Calculated properties

Task: estimate the r2SCAN+rVV10 result for Ra2Ca(O2)3 [C2/c, monoclinic].
Answer: total magnetic moment per atom 0.0 μB/atom

Task: estimate the r²SCAN result for Rb2HgTe2 [Ibam, orthorhombic].
Answer: total magnetic moment per atom 0.0 μB/atom

Q: What does r2SCAN+rVV10 give for Na2HgF2 [I4/mmm, tetragonal]?
A: The total magnetic moment per atom is 0.0 μB/atom.

Task: estimate the r2SCAN+rVV10 result for Na3VS4 [P-43n, cubic].
Answer: total magnetic moment per atom 0.0 μB/atom

Q: What does r²SCAN give for Li6Cd5Se6S2 [P-4m2, tetragonal]?
A: The total magnetic moment per atom is 0.0 μB/atom.

Task: estimate the r²SCAN result for UTc2Sn [Fm-3m, cubic].
Answer: total magnetic moment per atom 0.0 μB/atom

Task: estimate the r²SCAN result for ordered Cs0.75Li0.25Sn [P-4m2, tetragonal].
Answer: total magnetic moment per atom 0.0 μB/atom

Task: estimate the r²SCAN result for VSO4·H2O [C2/c, monoclinic] (remark: the magnetic order is undecided).
Answer: total magnetic moment per atom 0.3 μB/atom

Task: estimate the r2SCAN+rVV10 result for Y2AsTe [R-3m].
Answer: total magnetic moment per atom 0.0 μB/atom

Q: What does vdW-DF-cx give for Ba2AsBr [R-3m]?
A: The total magnetic moment per atom is 0.0 μB/atom.

Q: What does r²SCAN give for BaRhInSn2 [I4mm, tetragonal]?
A: The total magnetic moment per atom is 0.0 μB/atom.

Task: estimate the r2SCAN+rVV10 result for MgInN [P4/nmm].
Answer: total magnetic moment per atom 0.0 μB/atom